Calculated properties

Q: What does DFT-LDA give for the (110) surface of ZrTiPd2 in P4/mmm (8.7 Å film)?
A: The density of states N(E) averaged over approximately EF ± 0.2 eV is 1.140 states/eV per atom.

Q: What does r2SCAN-L give for Mg2NiLi in Fm-3m?
A: The density of states N(E) averaged over approximately EF ± 0.2 eV is 0.478 states/eV per atom and the mean Fermi velocity ⟨vF⟩ is 6.548 10⁵ m/s.

Q: What does PBEsol+SOC give for SnV2S5Te in P3m1?
A: The density of states N(E) averaged over approximately EF ± 0.2 eV is 0.446 states/eV per atom, the largest on-site spin moment is 0.710 Bohr magnetons and the highest atom-resolved orbital moment mL in absolute value is 0.017 Bohr magnetons.

Q: What does r²SCAN give for Cr₃N(11-20) in P6₃22 (6.9 Å thick)?
A: The density of states N(E) averaged over approximately EF ± 0.2 eV is 0.874 states/eV per atom.

Q: What does DFT-LDA give for Mn₂CoZn in P4mm?
A: The density of states N(E) averaged over approximately EF ± 0.2 eV is 1.138 states/eV per atom, the mean Fermi velocity ⟨vF⟩ is 1.529 10⁵ m/s, the spin polarization near EF is 17.59 % and the largest on-site spin moment is 3.092 Bohr magnetons.

Task: estimate the OFR2 result for C2Si3 in Imma.
Answer: density of states N(E) averaged over approximately EF ± 0.2 eV 0.190 states/eV per atom

Q: What does HSEsol give for ScPd in Cmcm?
A: The density of states N(E) averaged over approximately EF ± 0.2 eV is 0.547 states/eV per atom and the mean Fermi velocity ⟨vF⟩ is 5.109 10⁵ m/s.

Task: estimate the DFT-LDA result for BaPd₂Cd in Pmmn.
Answer: density of states N(E) averaged over approximately EF ± 0.2 eV 0.402 states/eV per atom

Task: estimate the r²SCAN result for ZrPt₄Au₄ in I4/mmm.
Answer: density of states N(E) averaged over approximately EF ± 0.2 eV 0.246 states/eV per atom

Q: What does HSE06+D3(BJ) give for SbB₂NAs₂ in Imm2?
A: The density of states N(E) averaged over approximately EF ± 0.2 eV is 0.162 states/eV per atom.

Task: estimate the HSE result for Ba₂FeLi in R3m (remark: not the ground state; doubtful: the run may have ended in a false, metastable or unconverged electronic or spin state).
Answer: density of states N(E) averaged over approximately EF ± 0.2 eV 0.713 states/eV per atom and spin polarization near EF -12.13 %

Q: What does mBEEF give for AuAg₂Bi₄ in C2/m?
A: The density of states N(E) averaged over approximately EF ± 0.2 eV is 0.391 states/eV per atom.

Q: What does GGA-PBEsol give for Mn₂Sb in P4/nmm (remark: not the ground state)?
A: The density of states N(E) averaged over approximately EF ± 0.2 eV is 0.953 states/eV per atom, the spin polarization near EF is -3.13 % and the largest on-site spin moment is 2.890 Bohr magnetons.
When Mn2Sb (P4/nmm) is measured, the ordered moment is 3.87 μB (Cu2Sb type, for Mn, Mn II site).

Task: estimate the r²SCAN result for SrMnRuP₂ in I-4m2 (remark: not the ground state; doubtful: it relaxed to a cell whose proportions differ from the given one's by over 8%).
Answer: density of states N(E) averaged over approximately EF ± 0.2 eV 0.427 states/eV per atom, spin polarization near EF -13.63 % and largest on-site spin moment 2.915 Bohr magnetons

Task: estimate the GGA-PBEsol result for Ta2Pd in I4/mmm.
Answer: density of states N(E) averaged over approximately EF ± 0.2 eV 0.864 states/eV per atom and mean Fermi velocity ⟨vF⟩ 4.046 10⁵ m/s

Task: estimate the TM result for Hf₃VN in Pm-3m (lattice parameters set to Hf₃TaN values).
Answer: density of states N(E) averaged over approximately EF ± 0.2 eV 0.762 states/eV per atom and largest on-site spin moment 0.003 Bohr magnetons